Calculated properties

orthorhombic LaNi₄Sn (#65) / r2SCAN / unscreened plasma energy of free electrons: 4.13 eV / least unscreened plasma energy over polarisations: 3.67 eV / lowest plasmon: 14.04 eV / plasmonic quality −ε1/ε2 at 633 nm: 0.52 / sunlight absorbed by an opaque piece: 36 % / daylight through a 10 nm film: 30 %
orthorhombic BaThBr₆ (#51), vacant bromine site (Va(Br)), 2f site at (0.25, 0.5, 0.04), at the chemical potential limit giving the lowest defect formation energy / r²SCAN+rVV10 with HSE06 band edges (remark: further charges may be stable) / formation energy with Fermi level in mid gap: -0.69 eV
LaCo2Sn2 (P4/nmm), 119Sn Mössbauer spectrum / r2SCAN / mean isomer shift against CaSnO3 or SnO2: 1.75 mm/s
Pd2Cu5Au2 (C2/m) / r2SCAN / interband ε2 (3 eV): 8.5 / interband ε2 (5 eV): 5.4
tetragonal CoPd₂Pt (#123) / r2SCAN / plasma frequency: 6.62 eV / rms Fermi velocity: 5.18 ×10⁵ m/s / resistivity times mean free path: 6.77 ×10⁻¹⁶ Ω m² / lowest plasma frequency: 5.38 eV / highest plasma frequency: 7.16 eV / resistivity times mean free path along best axis: 5.81 ×10⁻¹⁶ Ω m²
phenakite (beryllium silicate), temperature: 300 / HSE06 / lattice thermal conductivity along c at 300 K by the Boltzmann equation in HSE06: 81.30 W/(m K)
ScIr₂/AlSb (001) / r2SCAN / interface energy: 0.41 J/m²
trigonal CsYVCl₆ (#149) / r²SCAN+U+rVV10 shifted to the HSE06 gap / refractive index at long wavelengths: 1.65 / electronic permittivity: 2.72 / refractive index at 589 nm: 1.67 / birefringence at long wavelengths: 0.011 / birefringence at 589 nm: 0.014 / Abbe number: 40